Simulation summary

Crystal, Space group, Functional, Frohlich mass (hole) [mₑ], Electron Fröhlich mass [mₑ]
molybdenite (molybdenum disulfide), P6_3/mmc, DFT (r2SCAN), 0.77, 1.0